SrLa2Pt in R3m was studied in r²SCAN, where its total spin moment (SOC included) equals 0.35 μB per formula unit. Within r²SCAN, Am3TaO6 in P2_1/c is found to have a total spin moment (SOC included) of 19.53 μB per formula unit. Ba2Pt7O18 in P-1 was studied in r²SCAN, where its total spin moment (SOC included) equals 0.11 μB per formula unit. Within r²SCAN+U, SrW4O12 in Im-3m is found to have a total spin moment (SOC included) of 0.00 μB per formula unit.